Calculated properties

* monoclinic ZnHgP<sub>2</sub>O<sub>7</sub> (space group C2): r2SCAN electrons per atom (filled shells, Hg 5d) 9.9, band centre from the valence band top (filled shells, Hg 5d) -4.79 eV, electrons per atom (filled shells, Zn 3d) 10, band centre from the valence band top (filled shells, Zn 3d) -4.14 eV, electrons per atom (filled shells, P 3p) 1.1, band centre from the valence band top (filled shells, P 3p) -5.82 eV
* hexagonal Ni<sub>3</sub>Fe<sub>2</sub>La (space group P6/mmm): r2SCAN + SOC magnetic anisotropy constant -3.62 MJ/m³, magnetic anisotropy energy -0.40 meV per magnetic atom, spin magnetisation 0.93 T
* cubic double perovskite BiBa<sub>2</sub>SbO<sub>6</sub>, hole transport: HSE06 + SOC Seebeck coefficient at 900 K (doping 1e+18 per cm³) 719 μV/K, Seebeck coefficient at 900 K (doping 1e+19 per cm³) 520 μV/K, Seebeck coefficient at 900 K (doping 1e+20 per cm³) 322 μV/K, Seebeck coefficient at 900 K (doping 1e+21 per cm³) 128 μV/K
* non-crystalline La<sub>2</sub>Si<sub>2</sub>O<sub>7</sub>, carbon at the silicon position (CSi): HSE06 (remark: this method missed its lab check; a learned potential made the glass) standard deviation over sites of the vertical level above valence band (charge -1 to 0) 1.20 eV, standard deviation over sites of the vertical level above valence band (charge -1 to -2) 0.47 eV, standard deviation over sites of the vertical level above valence band (charge -2 to -1) 0.28 eV